Compound, Symmetry, Method, Result
BaRh2Ge2As4, I4/mcm, r2SCAN, cell volume V (36 atoms) 719.6 Å³
Ca₃Se₄Zn, Pm-3m, PBEsol, unit cell volume 191.2 Å³; number of formula units Z 1; volume per atom 23.89 Å³
Ca₂Pt₃Rh, R-3m, HISS, "unit-cell volume (hexagonal axes, Z = 3) 328.3 Å³"
Ba₂Cu₂S₃, C2/m, r²SCAN+rVV10, volume of the conventional unit cell (14 atoms) 355.5 Å³; volume per atom 25.39 Å³
GdGeKS₄, P2₁, r²SCAN+rVV10, cell volume V (Z = 2) 351.1 Å³; volume per atom 25.08 Å³
Pt₂SSe₃, Pm, r²SCAN+D3(BJ), unit cell volume 122.6 Å³; number of formula units Z 1; volume per atom 20.44 Å³
awaruite (FeNi₃), -, LDA, unit cell volume 40.82 Å³; number of atoms in the cell 4
AgCl₂Na, Amm2, PBEsol, unit cell volume 175.6 Å³; number of atoms in the cell 8
MgRh2Zn, P4/mmm, r2SCAN, conventional cell volume (4 atoms) 55.64 Å³; volume per atom 13.91 Å³
Zn2Pb3Te5, I-4m2, PET-OMAD-S+D3(BJ) (machine-learned potential), cell volume V (20 atoms) 728.5 Å³
ClCu₂N, P3m1, AM05, unit-cell volume 56.84 Å³; number of formula units Z 1; volume per atom 14.21 Å³
HfRhBi, F-43m, PBEsol, unit cell volume (12 atoms) 254.2 Å³; volume per atom 21.19 Å³